Computed values

Cr (space group Fm-3m) / RPA@r²SCAN / energy relative to bcc: 373.6 meV atom⁻¹